DFT results

Formula; Space group; Functional; Result
NaIrCdH6; F-43m, cubic; r2SCAN; position of the highest-frequency peak in the hydrogen NQR spectrum 0.063 MHz
Sr2NiRhZn6; Fm-3m, cubic; r2SCAN; position of the highest-frequency peak in the zinc NQR spectrum 10.7 MHz
HfRhPdAu; Pmmm, orthorhombic; r2SCAN; "position of the highest-frequency peak in the hafnium NQR spectrum 34.9 MHz; Vzz at the Rh nucleus -8.92 ×10²¹ V/m²; EFG asymmetry (Rh) 0.05"
Ba2BiRuO6; Fm-3m, cubic; r2SCAN; position of the highest-frequency peak in the oxygen NQR spectrum 1.46 MHz
Cs2YGaI6; Fm-3m, cubic; r²SCAN+rVV10; position of the highest-frequency peak in the iodine NQR spectrum 94.8 MHz
SrAg3Mn4O12; Im-3, cubic; r²SCAN+U; "position of the highest-frequency peak in the manganese NQR spectrum 1.67 MHz; Vzz at the O nucleus -12.1 ×10²¹ V/m²; EFG asymmetry (O) 0.15; magnitude of the O quadrupole coupling constant 7.46 MHz; position of the highest-frequency peak in the oxygen NQR spectrum 2.23 MHz"
Sr2ZrIrO6; Fm-3m; r2SCAN; position of the highest-frequency peak in the oxygen NQR spectrum 1.16 MHz
La2CoScO6; Fm-3m, cubic; r²SCAN+U; position of the highest-frequency peak in the oxygen NQR spectrum 0.553 MHz
LiLaMg2Ge2; P-3m1, trigonal; r2SCAN; position of the highest-frequency peak in the germanium NQR spectrum 1.56 MHz
LiLaPdGe2; I-4m2, tetragonal; r2SCAN; position of the highest-frequency peak in the germanium NQR spectrum 4.45 MHz